Computed values

| formula | symmetry | system | method | result |
|---|---|---|---|---|
| Al7P2AsSb4 | R3m | - | PET-OMAD-S (machine-learned potential) | volume 25.5 Å³/atom |
| Cu2P | - | (111) slab, approximately 12 Å thick | r2SCAN | work function 4.71 eV |
| Cs2Mn3Te4 | Ibam | - | r2SCAN+rVV10 and HSE06 | static dielectric constant 7.9 |
| NiHgF6 | R-3 | - | PBEsol+U | electron effective mass 3.31 m_e |